DFT results

Au3AsSe4 (Pmn2_1)
functional: r2SCAN meta-GGA
first-step O2 uptake by mass: 0.8 %